First-principles data

## Co(0001) on Y2SiO5(−111) (X2 oxyorthosilicate structure)
r2SCAN+rVV10 with HSE06 band edges results
electron Schottky barrier: 3.03 eV

## Pd2B in contact with β-Ga2O3(010)
r2SCAN with HSE06 band edges results
remark: this method failed its lab check
electron Schottky barrier: 0.85 eV
hole Schottky barrier: 3.34 eV

## Y3Si5 in contact with Ge(111)
r2SCAN with HSE06 band edges results
electron Schottky barrier: 0.108 eV
hole Schottky barrier: 0.545 eV

## ZnTiO3(0001) (ilmenite structure)/CuZn(110) interface
r2SCAN+rVV10 with HSE06 band edges results
electron Schottky barrier: 1.97 eV

## Na(110) contact on AlInP2(100) [zincblende (110)]
r2SCAN+rVV10 with HSE06 band edges results
remark: this method failed a lab check: a barrier's change between two metals on one substrate
electron Schottky barrier: 0.931 eV
hole Schottky barrier: 1.26 eV

## Fm-3m Pd(100) on I41/a SrZnF4(001)
r2SCAN+rVV10 with HSE06 band edges results
remark: this method failed a lab check: a barrier's change between two metals on one substrate
electron Schottky barrier: 2.21 eV
hole Schottky barrier: 5.45 eV

## YS in contact with GaN(0001)
r2SCAN with HSE06 band edges results
remark: this method failed its lab check
electron Schottky barrier: 1.52 eV
hole Schottky barrier: 1.63 eV

## PdZn on ZnO(0001)
r2SCAN with HSE06 band edges results
remark: this method failed its lab check
electron Schottky barrier: 0.50 eV
hole Schottky barrier: 2.00 eV

## GdSi2 in contact with Si(100), with Zr segregation
r2SCAN with HSE06 band edges results
remark: this method failed its lab check; 4f levels left out
electron Schottky barrier: 0.40 eV
hole Schottky barrier: 0.72 eV

## LaZn5(10-10) contact on Er2O2Se(0001)
r2SCAN+rVV10 with HSE06 band edges results
remark: this method failed a lab check: a barrier's change between two metals on one substrate; 4f levels left out
electron Schottky barrier: 1.21 eV
hole Schottky barrier: 1.77 eV

## BaNb4O6(001) contact on hexagonal Si3N4(10-10)
r2SCAN+rVV10 with HSE06 band edges results
remark: this method failed a lab check: a barrier's change between two metals on one substrate
electron Schottky barrier: 2.24 eV
hole Schottky barrier: 3.56 eV

## a-Al0.6La0.4O1.5/GaN gate stack
r2SCAN with hybrid band edges results
remark: a learned potential made the glass; this method failed a lab check: barrier for electrons
conduction band offset (Al0.6La0.4O1.5 relative to GaN): 2.222 eV

## Nb5Si3 in contact with 3C-SiC(110)
r2SCAN with HSE06 band edges results
remark: this method failed its lab check
electron Schottky barrier: 0.42 eV
hole Schottky barrier: 1.80 eV

## P-421c Pd4Se(100) on P-4m2 InGaP2(100) [zincblende (110)]
r2SCAN+rVV10 with HSE06 band edges results
remark: this method failed a lab check: a barrier's change between two metals on one substrate
electron Schottky barrier: 0.93 eV
hole Schottky barrier: 0.85 eV

## SrRuO3(100) contact on Cu3VS4(110)
r2SCAN+rVV10 with HSE06 band edges results
remark: this method failed a lab check: a barrier's change between two metals on one substrate
electron Schottky barrier: 0.96 eV
hole Schottky barrier: 1.04 eV

## SmRh(110) contact on HfSiO4(110)
r2SCAN+rVV10 with HSE06 band edges results
remark: this method failed a lab check: a barrier's change between two metals on one substrate; 4f levels left out
electron Schottky barrier: 2.32 eV
hole Schottky barrier: 4.97 eV

## CuAu3(100) contact on HfSe3(001)
r2SCAN+rVV10 with HSE06 band edges results
remark: this method failed a lab check: a barrier's change between two metals on one substrate
electron Schottky barrier: 0.116 eV
hole Schottky barrier: 0.710 eV

## tetragonal MoO2(001) contact on InSe(0001) (P-6m2)
r2SCAN+rVV10 with HSE06 band edges results
remark: this method failed a lab check: a barrier's change between two metals on one substrate
electron Schottky barrier: -0.260 eV
hole Schottky barrier: 1.36 eV

## Al(100) contact on CuScO2(11-20)
r2SCAN+rVV10 with HSE06 band edges results
remark: this method failed a lab check: a barrier's change between two metals on one substrate
electron Schottky barrier: 1.29 eV
hole Schottky barrier: 2.36 eV

## Cs(110) contact on Li3N(10-10)
r2SCAN+rVV10 with HSE06 band edges results
remark: this method failed a lab check: a barrier's change between two metals on one substrate
electron Schottky barrier: 0.435 eV
hole Schottky barrier: 1.57 eV

## Pd(100) contact on SnSe(010) (Cmcm)
r2SCAN+rVV10 with HSE06 band edges results
remark: this method failed a lab check: a barrier's change between two metals on one substrate
electron Schottky barrier: -0.00628 eV
hole Schottky barrier: 0.496 eV

## Th(100) contact on Ba2Bi2O5(011)
r2SCAN+rVV10 with HSE06 band edges results
remark: this method failed a lab check: a barrier's change between two metals on one substrate
electron Schottky barrier: 0.24 eV
hole Schottky barrier: 2.49 eV

## Rh on Ge(110)
r2SCAN with HSE06 band edges results
electron Schottky barrier: 0.70 eV
hole Schottky barrier: -0.05 eV
lab value: Rh on Ge: Schottky barrier for electrons 0.4 eV (300 K, n-type, highest reported value)

## a-Hf0.9Si0.1O2/1L WSe2 gate stack
r2SCAN with hybrid band edges results
remark: a learned potential made the glass; this method failed its lab check
conduction band offset (Hf0.9Si0.1O2 relative to WSe2): 1.733 eV
valence band offset (barrier for holes): 2.984 eV

## HfPd3 in contact with 4H-SiC(000-1)
r2SCAN with HSE06 band edges results
remark: this method failed its lab check
electron Schottky barrier: 1.27 eV
hole Schottky barrier: 1.87 eV

## TiSe2(0001) contact on TeO2(101)
r2SCAN+rVV10 with HSE06 band edges results
remark: this method failed a lab check: a barrier's change between two metals on one substrate
electron Schottky barrier: 2.50 eV
hole Schottky barrier: 1.62 eV

## BaGe in contact with AlGaN2(10-10)
r2SCAN with HSE06 band edges results
remark: this method failed its lab check
electron Schottky barrier: 1.74 eV
hole Schottky barrier: 2.45 eV

## RhTe2 in contact with GaN(0001)
r2SCAN with HSE06 band edges results
remark: this method failed its lab check
electron Schottky barrier: 0.42 eV
hole Schottky barrier: 2.74 eV

## a-La0.7B0.3O1.5/GaAs gate stack
r2SCAN with hybrid band edges results
remark: a learned potential made the glass; this method failed its lab check
conduction band offset (La0.7B0.3O1.5 relative to GaAs): 2.252 eV
valence band offset (barrier for holes): 2.517 eV

## VRh3(110) contact on SrMg2As2(0001)
r2SCAN+rVV10 with HSE06 band edges results
remark: this method failed a lab check: a barrier's change between two metals on one substrate
electron Schottky barrier: 0.92 eV
hole Schottky barrier: 0.94 eV

## Co2MnSi(110) contact on MnO2(110)
r2SCAN+rVV10 with HSE06 band edges results
remark: this method failed a lab check: a barrier's change between two metals on one substrate
electron Schottky barrier: 0.200 eV
hole Schottky barrier: 1.57 eV

## Fm-3m PtIn2(111) on I4/mmm Ba2ZnN2(101), fit 2
r2SCAN+rVV10 with HSE06 band edges results
remark: this method failed a lab check: a barrier's change between two metals on one substrate
electron Schottky barrier: 0.112 eV
hole Schottky barrier: 1.07 eV